Computed values

compound & space group & functional & result \\
\hline
Co2CaSi2 & No. 139 & DFT (PBE) & conventional cell volume (10 atoms) 150.3 Å³ \\
Ce2N2S & No. 164 & r2SCAN meta-GGA & unit-cell volume 88.93 Å³; number of atoms in the cell 5 \\
Au5Ba2As3 & No. 115 & r2SCAN meta-GGA & unit cell volume 240.8 Å³; number of formula units Z 1 \\
BaGa2GeTe5 & P-1 & r2SCAN meta-GGA & cell volume (Z = 8) 2588 Å³ \\
Ta2PtS6 & No. 12 & r2SCAN+D3(BJ) & cell volume V 348.1 Å³; number of atoms in the cell 18 \\
CoMo5Ta6 & No. 71 & DFT (PBEsol) & cell volume V 382.2 Å³; number of formula units Z 2; volume per atom 15.93 Å³ \\
Zr12Hg2N11 & No. 164 & r2SCAN meta-GGA & unit cell volume (25 atoms) 331.2 Å³ \\
PbZrSr2O6 & No. 123 & SevenNet-l3i5 (machine-learned potential) & unit cell volume (Z = 1) 152.4 Å³; volume per atom 15.24 Å³ \\
Lu6Te2S & No. 12 & DFT (PBEsol) & unit cell volume (18 atoms) 477.5 Å³; volume per atom 26.53 Å³ \\
Ru2Bi2O7 pyrochlore & - & SCAN & volume of the conventional unit cell (88 atoms) 1102 Å³ \\
In7P5As2 & No. 160 & PET-OMat-S (machine-learned potential) & unit cell volume (hexagonal axes) 1148 Å³; number of atoms in the cell 42 \\
RhTa & No. 51 & DFT (PBEsol) & cell volume (Z = 2) 61.90 Å³; volume per atom 15.47 Å³ \\